DFT results

According to MS-PBEl, Hf₂Zr₂S₅Te₃ (No. 6) (remark: doubtful: it includes the strain energy of another functional's geometry) has a ΔEf of -1.29 eV/atom.
According to r2SCAN, CaHg3 (P63/mmc) has a ΔEf of -0.43 eV/atom. Experiment gives it a formation enthalpy of -180 kJ/mol (298 K, Knudsen effusion mass spectrometry).
At the LDA level, RuCu5 (Cmmm) (remark: doubtful: it includes the strain energy of another functional's geometry) shows a ΔEf of 0.22 eV/atom.
At the r2SCAN level, Sc₂HfGa₆ (No. 191) shows a ΔEf of -0.54 eV/atom.